Task: estimate the HSE result for ScCoNi2B2 in Cccm.
Answer: density of states N(E) averaged over approximately E_F ± 0.4 eV 0.270 states/eV per atom and largest normal-mode wavenumber at the simulation cell's Brillouin-zone center 729.9 1/cm

Q: What does GGA-PBEsol give for GdYC4 in No. 65?
A: The density of states N(E) averaged over approximately E_F ± 0.4 eV is 0.317 states/eV per atom, the spin polarization P close to the Fermi level is -20.97 %, the largest atomic spin magnetic moment is 6.733 μ_B and the mixing energy relative to YC2 and GdC2 in the I4/mmm structure is 0.870 meV/atom.